{"formula": "K₂GaSbBr₆", "sg": "R3", "xc": "r2SCAN shifted to the HSE06 gap + spin-orbit coupling", "calculated absorption threshold measured from the band-gap energy [eV]": 0.17, "E_onset (direct absorption, α = 10/μm) [eV]": 2.09, "α_direct at λ = 589 nm [per μm]": 11, "ideal solar cell efficiency for a 0.5 μm thick absorber with direct absorption only [%]": 28.0}
{"formula": "K2OsI2Cl4", "sg": "C2/m", "xc": "r2SCAN+rVV10 shifted to the HSE06 gap", "calculated absorption threshold measured from the band-gap energy [eV]": 0.21, "E_onset (direct absorption, α = 10/μm) [eV]": 1.53, "α_direct at λ = 589 nm [per μm]": 3.6, "ideal solar cell efficiency for a 0.5 μm thick absorber with direct absorption only [%]": 22.1}